First-principles data

When In2O3 in C2/m is calculated with r²SCAN, the unit cell volume is 264.0 Å³ and the number of formula units Z is 4.

When Al8Au in I4/mmm is calculated with MACE-MPA-0 (machine-learned potential), the unit cell volume is 296.0 Å³ and the number of atoms in the cell is 18.

We ran PET-OMat-S (machine-learned potential) on AuTeI in P21/c and found that its unit cell volume (12 atoms) is 445.1 Å³ and its volume per atom is 37.09 Å³.

We ran PET-OMat-S (machine-learned potential) on W2VNbGe4Si4 in Pmmm and found that its unit cell volume (Z = 1) is 175.8 Å³.